With r²SCAN+U, we obtain for B2K2O6U [R-3m] a sizes of spin moments (with spin-orbit coupling, U) of 1.58 μB and a net spin moment (with spin-orbit coupling) of 1.90 μB per formula unit.
Calculations on Fe3Pt2 [I4/mmm] with DFT-r2SCAN yield a sizes of spin moments (with spin-orbit coupling, Pt) of 0.44 μB and a net spin moment (with spin-orbit coupling) of 10.26 μB per formula unit.
With r²SCAN+rVV10, we obtain for Li2PaSe3 [Immm] a sizes of spin moments (with spin-orbit coupling, Pa) of 0.89 μB.
Calculations on LaRhBi2 [I4/mmm] with r²SCAN+rVV10 yield a sizes of spin moments (with spin-orbit coupling, Rh) of 0.47 μB and a net spin moment (with spin-orbit coupling) of 0.53 μB per formula unit.
Calculations on BaFeIrP2 [I-4m2] with DFT-r2SCAN yield a sizes of spin moments (with spin-orbit coupling, Fe) of 2.27 μB.
Calculations on FeIr2 [Cm] with DFT-r2SCAN yield a sizes of spin moments (with spin-orbit coupling, Fe) of 3.13 μB and a sizes of spin moments (with spin-orbit coupling, Ir) of 0.10 μB.
Calculations on Np2O9P2 [Cmce] with r²SCAN+U yield a sizes of spin moments (with spin-orbit coupling, Np) of 2.35 μB.
Calculations on BiCaCrO5 [P21/c] with r²SCAN+U yield a sizes of spin moments (with spin-orbit coupling, Cr) of 0.78 μB and a net spin moment (with spin-orbit coupling) of 1.00 μB per formula unit.
Calculations on MgMnTe4 [P21/c] with r²SCAN+rVV10 yield a sizes of spin moments (with spin-orbit coupling, Mn) of 4.39 μB.
With DFT-r2SCAN, we obtain for CuFe3Pt4 [P4/mmm] a sizes of spin moments (with spin-orbit coupling, Fe) of 3.30 μB and a net spin moment (with spin-orbit coupling) of 10.86 μB per formula unit.
Calculations on Mn2Se4TiTl2 [C2/m] with DFT-r2SCAN yield a sizes of spin moments (with spin-orbit coupling, Mn) of 3.98 μB and a sizes of spin moments (with spin-orbit coupling, Ti) of 1.26 μB.
Calculations on Ir4La2NiSn3 [P-4m2] with DFT-r2SCAN yield a sizes of spin moments (with spin-orbit coupling, Ni) of 0.57 μB.